Computed values

olivine-type beryllium aluminium oxide was studied in BSE on r2SCAN, where its Be K-edge XLD equals 22.48 Mb and its BSE core-exciton binding energy of the first Be K-edge peak equals 0.7 eV.